Calculated properties

Compound & Space group & System & Theory & Remark & Result \\
\hline
BaZnSnS4 & Fdd2 & F on S's site, site 16b at 0.13 0.46 0.88 & r2SCAN+rVV10 with HSE06 band edges & - & zero-phonon transition energy for hole capture by the q = -1 defect 1.86 eV; reorganisation energy λ for hole capture by a centre of charge -1 1.05 eV; luminescence band maximum for radiative capture of a hole by the defect with charge -1 0.82 eV; emission FWHM at 300 K for hole capture in charge state -1 0.56 eV \\
ZnLa$_{2}$BaO$_{5}$ & I4/mcm & vacancy on the O sublattice (VO), Wyckoff 4c, x = 0, y = 0, z = 0 & r2SCAN with HSE06 band edges & further charges may be stable & zero-phonon transition energy for hole capture by the q = 0 defect 2.83 eV; reorganisation energy λ for hole capture by a centre of charge 0 1.09 eV; luminescence band maximum for radiative capture of a hole by the defect with charge 0 1.74 eV; emission FWHM at 300 K for hole capture in charge state 0 0.61 eV \\
elemental silicon-I & - & Co on a lattice site (CoSi) & r2SCAN with HSE06 band edges & - & zero-phonon transition energy for hole capture by the q = -1 defect 0.82 eV; reorganisation energy λ for hole capture by a centre of charge -1 0.30 eV; average phonon energy ⟨ħω⟩ for hole trapping at a defect of charge -1 30 meV; lower-bound Huang-Rhys factor for capture of a hole by the defect with charge -1 10.0; classical barrier for nonradiative hole capture in charge state -1 0.22 eV; luminescence band maximum for radiative capture of a hole by the defect with charge -1 0.51 eV \\
Cd2(SO4)(OH)2 & C2/c & interstitial Cd & r2SCAN with HSE06 band edges & further charges may be stable & zero-phonon transition energy for hole capture by the q = 0 defect 3.32 eV; reorganisation energy λ for hole capture by a centre of charge 0 1.36 eV; average phonon energy ⟨ħω⟩ for hole trapping at a defect of charge 0 50 meV; classical barrier for nonradiative hole capture in charge state 0 0.71 eV; luminescence band maximum for radiative capture of a hole by the defect with charge 0 1.96 eV; emission FWHM at 300 K for hole capture in charge state 0 0.71 eV \\
hexagonal boron nitride & - & Ti interstitial ($\mathrm{Ti_{i}}$) & HSE06 & - & no-phonon line energy for electron trapping by the defect in charge state +2 3.94 eV; relaxation energy E$_{rel}$ (electron capture, initial charge +2) 0.30 eV; mean phonon energy of the q → q − 1 electron-capture transition with q = +2 133 meV; lower bound on the Huang–Rhys factor S for electron capture in charge state +2 2.3; classical nonradiative multiphonon (NMP) barrier for electron capture in charge state +2 10.91 eV; emission maximum assuming radiative electron capture by a center of charge +2 3.64 eV \\
SrIn2O4 & Pnma & interstitial O & r2SCAN with HSE06 band edges & further charges may be stable & no-phonon line energy for electron trapping by the defect in charge state +1 2.56 eV; relaxation energy E$_{rel}$ (electron capture, initial charge +1) 0.86 eV; mean phonon energy of the q → q − 1 electron-capture transition with q = +1 60 meV; lower bound on the Huang–Rhys factor S for electron capture in charge state +1 14.4; classical nonradiative multiphonon (NMP) barrier for electron capture in charge state +1 0.84 eV; emission maximum assuming radiative electron capture by a center of charge +1 1.70 eV \\
Mo$_{10}$Ag$_{6}$O$_{33}$ & P$\bar{1}$ & H interstitial ($\mathrm{H_{i}}$) & r2SCAN with HSE06 band edges & further charges may be stable & zero-phonon transition energy for hole capture by the q = 0 defect 2.03 eV; reorganisation energy λ for hole capture by a centre of charge 0 0.57 eV; average phonon energy ⟨ħω⟩ for hole trapping at a defect of charge 0 79 meV; classical barrier for nonradiative hole capture in charge state 0 0.94 eV; luminescence band maximum for radiative capture of a hole by the defect with charge 0 1.46 eV; emission FWHM at 300 K for hole capture in charge state 0 0.52 eV \\
Al$_{7}$YN$_{8}$ & Cm & Zr at the Y position (ZrY) & r2SCAN with HSE06 band edges & further charges may be stable & zero-phonon transition energy for hole capture by the q = 0 defect 4.06 eV; reorganisation energy λ for hole capture by a centre of charge 0 0.70 eV; average phonon energy ⟨ħω⟩ for hole trapping at a defect of charge 0 85 meV; lower-bound Huang-Rhys factor for capture of a hole by the defect with charge 0 8.3; classical barrier for nonradiative hole capture in charge state 0 4.01 eV; luminescence band maximum for radiative capture of a hole by the defect with charge 0 3.36 eV \\
Al$_{2}$CaSiO$_{6}$ & Cc & Ce at the Ca position (CeCa) & r2SCAN with HSE06 band edges & further charges may be stable & no-phonon line energy for electron trapping by the defect in charge state +2 4.45 eV; relaxation energy E$_{rel}$ (electron capture, initial charge +2) 0.82 eV; mean phonon energy of the q → q − 1 electron-capture transition with q = +2 95 meV; lower bound on the Huang–Rhys factor S for electron capture in charge state +2 8.6; classical nonradiative multiphonon (NMP) barrier for electron capture in charge state +2 4.02 eV; emission maximum assuming radiative electron capture by a center of charge +2 3.63 eV \\
rutile TiO2 & P42/mnm & In on Ti's site & DD-RSH-CAM & further charges may be stable & no-phonon line energy for electron trapping by the defect in charge state 0 3.21 eV; relaxation energy E$_{rel}$ (electron capture, initial charge 0) 1.53 eV; mean phonon energy of the q → q − 1 electron-capture transition with q = 0 57 meV; lower bound on the Huang–Rhys factor S for electron capture in charge state 0 26.8; classical nonradiative multiphonon (NMP) barrier for electron capture in charge state 0 0.47 eV; emission maximum assuming radiative electron capture by a center of charge 0 1.69 eV \\
LiAlGe & F-43m & Ge vacancy & r2SCAN with HSE06 band edges & further charges may be stable & zero-phonon transition energy for hole capture by the q = 0 defect 0.22 eV; reorganisation energy λ for hole capture by a centre of charge 0 0.12 eV; average phonon energy ⟨ħω⟩ for hole trapping at a defect of charge 0 35 meV; lower-bound Huang-Rhys factor for capture of a hole by the defect with charge 0 3.4; classical barrier for nonradiative hole capture in charge state 0 0.02 eV \\
IGZO & R3m & Mn at the Ga position (MnGa) & HSE06 & further charges may be stable & no-phonon line energy for electron trapping by the defect in charge state +1 2.64 eV; relaxation energy E$_{rel}$ (electron capture, initial charge +1) 1.14 eV; mean phonon energy of the q → q − 1 electron-capture transition with q = +1 79 meV; lower bound on the Huang–Rhys factor S for electron capture in charge state +1 14.4; classical nonradiative multiphonon (NMP) barrier for electron capture in charge state +1 0.50 eV; emission maximum assuming radiative electron capture by a center of charge +1 1.50 eV \\